[r2SCAN] Cd2Hg5S7 [R3m, rhombohedral]: formation energy = -0.4 eV/atom
[r²SCAN+D3(BJ)-ATM] BaBiSbO6 [P312]: formation energy = -1.8 eV/atom